Simulation summary

We ran DFT-r2SCAN on Li5SbO5 [C2/m] and found that its bulk modulus is 103 GPa.
We ran DFT-PBEsol on CdSnO3 (cadmium metastannate) [R-3c, No. 167] and found that its bulk modulus is 170 GPa. In the lab, CdSnO3 (phase not stated) shows a bulk modulus of 185 GPa.
We ran DFT-r2SCAN on Lu3Ni6Al2 [Im-3m] and found that its bulk modulus is 118 GPa.
We ran DFT-r2SCAN on Sn3Ca9O2 [P-3m1, No. 164] and found that its bulk modulus is 49 GPa.
We ran DFT-r2SCAN on Ru4La2Ge3P [P4mm, No. 99] and found that its bulk modulus is 124 GPa.
We ran r²SCAN+rVV10 on Ga2V3N [P4132, No. 213] and found that its bulk modulus is 220 GPa.
We ran PET-OMat-S (machine-learned potential) on PbInCo2Ir2Hf2 [P-4m2, No. 115] and found that its bulk modulus is 158 GPa.
We ran DFT-PBEsol on Ga2TaLi [P4/mmm, No. 123] and found that its bulk modulus is 118 GPa.
We ran PET-MAD-S 1.6 (machine-learned potential) on AgGa2S3I [Cm] and found that its bulk modulus is 39 GPa.
We ran DFT-r2SCAN on ScTaO4 (scandium tantalate) [P21/c, No. 14] and found that its bulk modulus is 213 GPa.
When SiSe2 (silicon diselenide) [I-42d, No. 122] is calculated with r²SCAN+rVV10, the bulk modulus is 28 GPa.
We ran DFT-r2SCAN on CoNbZr [Fmmm, No. 69] and found that its bulk modulus is 164 GPa.
We ran DFT-r2SCAN on Ca3Tl [Fm-3m] and found that its bulk modulus is 24 GPa.
We ran DFT-r2SCAN on Pd5LaSi2 [Immm, No. 71] and found that its bulk modulus is 143 GPa.
We ran DFT-r2SCAN on La3Ca2Sb3O14 [R-3m, No. 166] and found that its bulk modulus is 154 GPa.
We ran DFT-r2SCAN on SrGe2 [I41/amd] (no spin) and found that its bulk modulus is 48 GPa.